DFT results

We ran PBEsol+DMFT on Ti2RuZn (P4/mmm) and found that its Sommerfeld coefficient γ is 4.372 mJ/(mol K²).